First-principles data

Calculations on Ba3CeMnS6 [R-3c] with r2SCAN+rVV10 yield an energy above hull of 0.0 meV/atom, a cohesive energy of 5.16 eV/atom and a density of 4.64 g/cm³.

Calculations on SrCdInGa2 [I-4m2] with r²SCAN yield a plasma frequency of 4.77 eV, a rms Fermi velocity of 9.27 ×10⁵ m/s, a resistivity times mean free path of 21.3 ×10⁻¹⁶ Ω m², a lowest plasma frequency of 3.67 eV, a highest plasma frequency of 5.24 eV and a resistivity times mean free path along best axis of 18.3 ×10⁻¹⁶ Ω m².

Calculations on amorphous In38Sn36Zn26 oxide with r2SCAN+rVV10 (remark: a learned potential made the glass) yield an electronic dielectric constant of 4.35 and a static dielectric constant of 16.4.

With r²SCAN, we obtain for Cu3 Ga1 La2 [Fmmm, no. 69] an electrons per atom (filled shells, La 5d) of 2.2, a band centre from the Fermi level (filled shells, La 5d) of -2.17 eV, an electrons per atom (filled shells, La 4f) of 0.2, a band centre from the Fermi level (filled shells, La 4f) of -1.62 eV, an electrons per atom (filled shells, Cu 3d) of 9.7 and a band centre from the Fermi level (filled shells, Cu 3d) of -3.16 eV.

Calculations on Ca3 Pd4 Si2 [C2/m, no. 12] with r²SCAN yield a field gradient Vzz (Si) of 3.43 ×10²¹ V/m² and a field gradient's asymmetry (Si) of 0.11.

With r2SCAN+rVV10, we obtain for V3B4(001)/SrTiO3(100) a shortest distance across of 1.87 Å and an interface dipole of -0.18 eV.

Calculations on ordered Sn0.5Ge0.5S [R-3m, no. 166] with PET-OMAD-S (machine-learned potential) yield a shear modulus (Hill average) of 28.84 GPa, a Young's modulus (Hill average) of 75.05 GPa, an elastic constant C11 of 98.54 GPa, an elastic constant C12 of 29.49 GPa, an elastic constant C13 of 55.65 GPa and an elastic constant C33 of 91.11 GPa.

Calculations on the RbCl(100)/Rb2ZnCl4(001) interface with r2SCAN+rVV10 with HSE06 band edges yield a valence offset (film less substrate) of 0.188 eV and a conduction offset (film less substrate) of 0.517 eV.

Calculations on Zr3Mn [Immm] with r²SCAN yield a net moment of 0.00 μB per atom.

With r2SCAN + SOC, we obtain for hole-type charge carriers in B1 Cu2 Ga1 S4 [I-4, no. 82] a Seebeck coefficient at 300 K (doping 1e+18 per cm³) of 629 μV/K, a Seebeck coefficient at 300 K (doping 1e+19 per cm³) of 433 μV/K, a Seebeck coefficient at 300 K (doping 1e+20 per cm³) of 250 μV/K and a Seebeck coefficient at 300 K (doping 1e+21 per cm³) of 112 μV/K.

Calculations on Mg1 O7 P2 Sn1 [P-1, no. 2] with r²SCAN yield a bulk modulus of 58 GPa.

With DFT-LDA, we obtain for ordered MoS0.5Se1.25Te0.25 [P3m1, no. 156] (remark: doubtful: it includes the strain energy of another functional's geometry) an energy of formation of -0.47 eV per atom.

Calculations on conduction-band electrons in barium hexathiohypodiphosphate [P21/c, no. 14] with r2SCAN + SOC yield a Seebeck coefficient at 300 K (doping 1e+18 per cm³) of -659 μV/K, a Seebeck coefficient at 300 K (doping 1e+19 per cm³) of -461 μV/K, a Seebeck coefficient at 300 K (doping 1e+20 per cm³) of -263 μV/K and a Seebeck coefficient at 300 K (doping 1e+21 per cm³) of -76 μV/K.

Calculations on La3Cu2Zn3 [Cmcm] with r²SCAN yield an elastic constant (C44) of 10.3 GPa, an elastic constant (C55) of 20.6 GPa and an elastic constant (C66) of 13.3 GPa.

Calculations on Mn1 O7 P2 Zn1 [P-1, no. 2] with r2SCAN+U yield a hole mass (along [1−10]) of 5.6 m_e.

Calculations on Rb3TlBr4 [I4/mmm] with r2SCAN+rVV10 yield a distance to the next valence band of 1.09 eV.

Calculations on Mn1 Pt2 Se6 [P-31m, no. 162] with r2SCAN+rVV10 yield an exfoliation energy of 20.8 meV/Å² and an exfoliation energy without the dispersion term of 2.49 meV/Å².

With r²SCAN, we obtain for In3GaO6 [Cmc21] an electronic permittivity of 4.44, an ionic permittivity of 9.73, a refractive index of 2.11, a birefringence of 0.040, a reflectance below the gap of 0.127 and an electronic polarisability of 15.4 Å³ per formula unit.

Calculations on Pd1 Ru1 Sb2 Ti2 [I-42d, no. 122] with r²SCAN yield a strongest infrared line of 224 cm-1, a strongest infrared line's intensity of 1012 km/mol, a total infrared intensity of 3297 km/mol and a highest polar longitudinal frequency of 281 cm-1.

Calculations on Pb2TiSiO6 [P4/mmm] with TPSSh yield a calculated band gap of 1.62 eV.

Calculations on CeAuGe [P63mc] with r²SCAN yield an energy of formation of -0.91 eV per atom.

Calculations on Al2 Pd9 Zn1 [P4/mmm, no. 123] with r²SCAN yield a field gradient Vzz (Zn) of 0.45 ×10²¹ V/m², a field gradient's asymmetry (Zn) of 0.00, a quadrupole coupling size (Zn) of 1.34 MHz, a highest NQR line (Zn) of 0.402 MHz, a field gradient Vzz (Al) of -0.12 ×10²¹ V/m² and a field gradient's asymmetry (Al) of 0.00.

Calculations on N7 Np2 Th2 [Fd-3m, no. 227] with r²SCAN yield a mean electron mass of 11.00 electron masses.

With GGA-PBEsol, we obtain for MnCo [Pm-3m] (+3.6% biaxial strain in the (110) plane) a net moment of 2.01 μB per atom.